Calculated properties

Calculations on BaMn2O(PO4)2 (#5) with a learned potential, quasi-harmonic to first order, on a structure that the potential relaxed and DFT didn't yield an orientationally averaged coefficient of linear thermal expansion α at 300 K from a machine-learned interatomic potential of 10.3 ppm/K, a mean αL (ML potential, 300–1000 K) of 11.6 ppm/K, a MLIP-predicted mode-averaged Gruneisen parameter at T = 300 K of 1.07 and an αV KT (300 K, ML potential) of 2.30 MPa/K.